First-principles data

Task: estimate the r2SCAN+rVV10 result for In2ScAlN4 [Cm].
Answer: unit cell volume 221.5 Å³ and number of formula units Z 2

Task: estimate the r2SCAN meta-GGA result for CoPSe [P213].
Answer: unit cell volume (Z = 4) 174.0 Å³